Computed values

rVV10+U predicts that ErPtBi (F-43m) has a density of states within about 0.2 eV of the Fermi level of 0.093 states/eV per atom, a spin polarisation near the Fermi level of -18.41 % and a largest spin moment on one atom of 3.027 μB.

r2SCAN predicts that K2PaNbO6 (No. 99) has an electron effective mass of 4.10 electron masses.

r2SCAN gives ScPd9Bi2 (No. 123) a volume of 16.7 Å³ per atom.

r2SCAN gives Ba4Ir3Ag (No. 6) a resistivity times mean free path along worst axis of 196 ×10⁻¹⁶ Ω m².

r2SCAN gives ScFeBC (No. 129) a nearest neighbours (B–C) of 1.46 Å, a nearest neighbours (Fe–B) of 2.17 Å and a nearest neighbours (Sc–C) of 2.22 Å.

HSE06 predicts that a vacancy on the arsenic sublattice adjacent to a vacancy on the boron sublattice in zinc blende boron arsenide (remark: v_As–v_B(-1) can rearrange into a lower defect; v_As–v_B(-2) can rearrange into a lower defect; v_As–v_B can rearrange into a lower defect) has a transition level above valence band (-1/-2) of 1.16 eV and a transition level below conduction band (-1/-2) of 0.66 eV.

MACE-MPA-0 (machine-learned potential) gives ZrGeSiN4 (No. 74) ((001)-plane biaxial strain: +1%) an energy relative to the unstrained cell of 2.063 meV/atom and a mean in-plane stress, positive in tension of 2.990 GPa.

r2SCAN predicts that Ti2Pt2Zn (No. 127) has a states at Fermi level with spin-orbit coupling of 0.39 per eV per atom and a cohesive energy with spin-orbit coupling of 4.99 eV/atom.

r2SCAN+rVV10 gives Nb2Te6I (P21/c) an energy above hull of 0.0 meV/atom, a cohesive energy of 3.79 eV/atom, a density of 6.37 g/cm³ and a formation energy with spin-orbit coupling of -0.445 eV/atom.

PBEsol gives CrMnB3 (No. 63) a largest atomic moment of 1.40 μB, a magnetisation of 0.40 T, a size of the spin polarisation at Fermi level of 38 % and a lead of parallel spins over the best other order of 10 meV per magnetic atom.

BEEF-vdW gives rutile vanadium dioxide (+1.5% [110] uniaxial strain) a density of states within about 0.2 eV of the Fermi level of 0.515 states/eV per atom, a spin polarisation near the Fermi level of 98.54 % and a largest spin moment on one atom of 1.083 μB.

PBEsol predicts that Zr2FeZn3 (No. 194) has an elastic constant C13 of 80.69 GPa, an elastic constant C33 of 236.3 GPa, an elastic constant C44 of 78.47 GPa, a Poisson's ratio (Hill average) of 0.288, a longitudinal speed of sound in a polycrystal of 5.150 km/s and a transverse speed of sound in a polycrystal of 2.808 km/s.

r2SCAN+rVV10 predicts that C10H22Cl2N2O4 (No. 2) has an electron mass (at 9° from a) of 1.6 m_e, an electron mass (at 18° from the normal to the ac plane) of 2.5 m_e and an electron mass (at 9° from the normal to the ab plane) of 13 m_e.

r2SCAN+rVV10 with HSE06 band edges gives substitutional zirconium on the holmium site in CsHoZnTe3 (No. 63) a unpaired electrons outside 4f shells (charge +1) of 0.00, a unpaired electrons outside 4f shells (charge 0) of 1 and a unpaired electrons outside 4f shells (charge -1) of 2.

r2SCAN predicts that Sc8Ge3BiTe4 (No. 166) has a quadrupole coupling size (Bi) of 7.68 MHz and a highest NQR line (Bi) of 1.28 MHz.

r2SCAN and r2SCAN+rVV10 gives bismuth oxyiodate (BiO(IO3)) (No. 29) (remark: signs depend on the cell's orientation) an electrons' part of the Pockels coefficient (r33) of 1.40 pm/V, an electrons' part of the Pockels coefficient (r13) of 1.49 pm/V, an electrons' part of the Pockels coefficient (r51) of 1.49 pm/V, an electrons' part of the Pockels coefficient (r42) of -0.36 pm/V and an electrons' part of the Pockels coefficient (r23) of -0.40 pm/V.